Simulation summary

* TiAl2O5 [Cc, #9], (201) surface: DFT (r2SCAN) (remark: may be polar) surface energy per unit area 1.79 J/m²
* Ir3FeCa2Ge4 [P-4m2, #115]: DFT (r2SCAN) Ca-site Vzz 1.07 ×10²¹ V/m², asymmetry parameter η of the Ca EFG tensor 0.10, abs(CQ) for Ca 1.06 MHz, highest-frequency Ca NQR line 0.227 MHz, Fe-site Vzz 3.33 ×10²¹ V/m²